Computed values

PBEsol+DMFT gives hexagonal TiAgAl in P63/mmc, no. 194 (in the TiPdAl lattice) a linear specific heat coefficient γ of 8.244 mJ/(mol K²). DFT (r2SCAN) gives orthorhombic VRh2Ir in Amm2, no. 38 a hull distance of 0.0 meV/atom, a cohesive energy of the solid of 6.14 eV atom⁻¹, an electronic DOS g(EF) of 0.49 per eV per atom, a bare Sommerfeld coefficient of 4.56 mJ/(mol K²), a mass per unit volume of 13.77 g/cm3 and an E_form (SOC) of -0.475 eV atom⁻¹. PBEsol+DMFT gives cubic MoIr in Pm-3m, no. 221 a linear specific heat coefficient γ of 10.936 mJ/(mol K²). PBEsol+DMFT predicts that HfTa2Mn3 in I4/mmm (I4/mmm order with 67% unlike pairs) has a linear specific heat coefficient γ of 18.576 mJ/(mol K²). DFT (r2SCAN) gives La3Cu4Zn2 in C2/m a hull distance of 16 meV/atom, a cohesive energy of the solid of 3.62 eV atom⁻¹, an electronic DOS g(EF) of 0.66 per eV per atom, a bare Sommerfeld coefficient of 13.95 mJ/(mol K²) and a mass per unit volume of 6.93 g/cm3. DFT (r2SCAN) gives rhombohedral Pt4SnSi in R-3m, no. 166 a hull distance of 68 meV/atom, a cohesive energy of the solid of 5.67 eV atom⁻¹, an electronic DOS g(EF) of 0.18 per eV per atom, a bare Sommerfeld coefficient of 2.58 mJ/(mol K²), a mass per unit volume of 15 g/cm3 and an E_form (SOC) of -0.514 eV atom⁻¹. DFT (r2SCAN) gives CaCuAu11 in C2/m a hull distance of 21 meV/atom, a cohesive energy of the solid of 3.56 eV atom⁻¹, an electronic DOS g(EF) of 0.25 per eV per atom, a bare Sommerfeld coefficient of 7.7 mJ/(mol K²), a mass per unit volume of 15.6 g/cm3 and an E_form (SOC) of -0.201 eV atom⁻¹. DFT (r2SCAN) predicts that orthorhombic Sc8Ru2Pd in Imm2, no. 44 has a hull distance of 30 meV/atom, a cohesive energy of the solid of 4.88 eV atom⁻¹, an electronic DOS g(EF) of 1.09 per eV per atom, a bare Sommerfeld coefficient of 28.2 mJ/(mol K²) and a mass per unit volume of 4.96 g/cm3. r²SCAN+U predicts that hexagonal Na6MnO4 in P63mc, no. 186 has a heat capacity at constant volume (50 K) of 44 J/(mol K), a heat capacity at constant volume (100 K) of 125 J/(mol K), a heat capacity at constant volume (200 K) of 211 J/(mol K), a heat capacity at constant volume (298 K) of 241 J/(mol K), a heat capacity at constant volume (600 K) of 265 J/(mol K) and a heat capacity at constant volume (1000 K) of 271 J/(mol K). DFT (r2SCAN) predicts that Hf3S4 in Cmmm has a hull distance of 99 meV/atom, a cohesive energy of the solid of 6.06 eV atom⁻¹, an electronic DOS g(EF) of 0.40 per eV per atom, a bare Sommerfeld coefficient of 6.58 mJ/(mol K²), a mass per unit volume of 8.33 g/cm3 and an E_form (SOC) of -1.639 eV atom⁻¹. DFT (r2SCAN) predicts that rhombohedral BaSr2In9 in R-3m, no. 166 has a hull distance of 102 meV/atom, a cohesive energy of the solid of 2.70 eV atom⁻¹, an electronic DOS g(EF) of 0.50 per eV per atom, a bare Sommerfeld coefficient of 14.3 mJ/(mol K²) and a mass per unit volume of 6.35 g/cm3. r²SCAN, harmonic predicts that B1 aluminium nitride (AlN) has a first phonon band gap edge ratio from r2SCAN (upper/lower, 1 when there is no gap) of 1, a zero-point energy (r2SCAN) of 93.0 meV/atom and a S_vib(298 K, r2SCAN) of 20.0 J/(mol K). When AlN (P63mc) is measured, the standard entropy is 20.2 J/(mol K) (single crystal, 298 K). DFT (r2SCAN) predicts that tetragonal Tm2Fe3Si5 in P4/mnc, no. 128 has a hull distance of 0.0 meV/atom, an electronic DOS g(EF) of 0.29 per eV per atom, a bare Sommerfeld coefficient of 6.9 mJ/(mol K²), a mass per unit volume of 7.56 g/cm3 and a net non-4f magnetic moment of 0.00 μB per formula unit. DFT (r2SCAN) gives Mg4Pd3In in P4/mmm a hull distance of 19 meV/atom, a cohesive energy of the solid of 3.26 eV atom⁻¹, an electronic DOS g(EF) of 0.32 per eV per atom, a bare Sommerfeld coefficient of 6.08 mJ/(mol K²) and a mass per unit volume of 6.44 g/cm3. DFT (PBEsol) gives tetragonal MgCd4Se5 in I-4m2, no. 119 a frequency of the lowest Γ-point optical mode (negative values denote imaginary frequencies) of 35.36 cm^-1, a mean coefficient of linear thermal expansion at room temperature of 2.768 ppm/K, an average Grüneisen parameter at room temperature of 0.298, a Cp (300 K) of 238.7 J/(mol K) and an entropy at 298.15 K of 418.7 J/(mol K). a learned potential, harmonic, on a structure that the potential relaxed and DFT didn't predicts that orthorhombic Gd3GaO6 in Cmc21, no. 36 has an upper-to-lower edge frequency ratio of the lowest phonon band gap (machine-learning potential, 1 if no gap) of 1.01, a MLIP zero-point energy E_ZPE of 59.2 meV/atom and a S_vib (298 K, MLIP) of 217 J/(mol K). r²SCAN+U gives tetragonal Ba2CoRuO6 in I4/mmm, no. 139 a hull distance of 38 meV/atom, an electronic DOS g(EF) of 0.34 per eV per atom, a bare Sommerfeld coefficient of 8.1 mJ/(mol K²) and a mass per unit volume of 6.79 g/cm3. DFT (r2SCAN) predicts that orthorhombic InGa2Al2As5 in Imm2, no. 44 has a frequency of the lowest Γ-point optical mode (negative values denote imaginary frequencies) of 56.95 cm^-1, a mean coefficient of linear thermal expansion at room temperature of 4.966 ppm/K, an average Grüneisen parameter at room temperature of 0.663, a Cp (300 K) of 228.8 J/(mol K) and an entropy at 298.15 K of 314.1 J/(mol K). PET-OMAD-S (machine-learned potential) gives tetragonal LuSi2NbO8 in I-4m2, no. 119 a frequency of the lowest Γ-point optical mode (negative values denote imaginary frequencies) of 135.3 cm^-1, a mean coefficient of linear thermal expansion at room temperature of 2.409 ppm/K, an average Grüneisen parameter at room temperature of 0.561, a Cp (300 K) of 207.0 J/(mol K) and an entropy at 298.15 K of 189.6 J/(mol K). DFT (r2SCAN) predicts that orthorhombic Sr2Ag4Al3 in Fmmm, no. 69 has a hull distance of 78 meV/atom, a cohesive energy of the solid of 3.09 eV atom⁻¹, an electronic DOS g(EF) of 0.43 per eV per atom, a bare Sommerfeld coefficient of 9.09 mJ/(mol K²) and a mass per unit volume of 5.89 g/cm3. DFT (r2SCAN) gives tetragonal SrIr2Sn2 in I4/mmm, no. 139 a hull distance of 49 meV/atom, a cohesive energy of the solid of 4.99 eV atom⁻¹, an electronic DOS g(EF) of 0.28 per eV per atom, a bare Sommerfeld coefficient of 3.30 mJ/(mol K²), a mass per unit volume of 10.44 g/cm3 and an E_form (SOC) of -0.454 eV atom⁻¹. harmonic phonons in HSE06 (as a correction to r²SCAN's) gives LiErS2 in R-3m a lattice vibrational entropy at 298 K from HSE06 harmonic phonons of 122.8 J/(mol K), a HSE06 harmonic constant-volume heat capacity CV at 298 K of 92.4 J/(mol K), an ω_upper/ω_lower of the lowest phonon gap (HSE06, 1 if none) of 1, a highest zone-centre mode wavenumber from HSE06 neglecting LO/TO splitting of 292 cm^-1, a minimum phonon frequency ω_min from the HSE06 hybrid functional (negative if imaginary, otherwise 0) of 0 cm^-1 and a lowest HSE06 optical phonon frequency at Γ (negative if imaginary) of 139 cm^-1. DFT (r2SCAN) predicts that tetragonal LaPd8Cu4 in I4/mmm, no. 139 has a hull distance of 0.0 meV/atom, a cohesive energy of the solid of 4.37 eV atom⁻¹, an electronic DOS g(EF) of 0.37 per eV per atom, a bare Sommerfeld coefficient of 11.3 mJ/(mol K²) and a mass per unit volume of 10.44 g/cm3. r²SCAN+rVV10 gives rhombohedral SrPu3Br8 in R-3m, no. 166 a hull distance of 60 meV/atom, a cohesive energy of the solid of 3.98 eV atom⁻¹, an electronic DOS g(EF) of 0.11 per eV per atom, a bare Sommerfeld coefficient of 3.2 mJ/(mol K²), a mass per unit volume of 5.86 g/cm3 and an E_form (SOC) of -1.823 eV atom⁻¹.